Computed values

We ran MACE-MPA-0 (machine-learned potential) on Zn2SrO3 in Immm and found that its unit cell volume (12 atoms) is 154.3 Å³.
When Tc3Nb4TiSr4K4O24 in P-43m is calculated with DFT-r2SCAN, the unit cell volume (40 atoms) is 501.2 Å³ and the volume per atom is 12.53 Å³.
When PdTa in P4/nmm is calculated with SCAN, the unit cell volume is 64.54 Å³ and the number of formula units Z is 2.
When K2PtAs2 in Cmcm is calculated with DFT-HSE06, the unit cell volume is 574.2 Å³ and the number of atoms in the cell is 20.